DFT results

formula  symmetry  method  average potential for lithium uptake down to 1.5 V [V]  specific capacity Q for Li at potentials ≥ 1.5 V [mAh/g]  volume expansion on discharge to 1.5 V vs. Li metal [%]
MnBeF6  C2  r2SCAN meta-GGA  3.15  602  24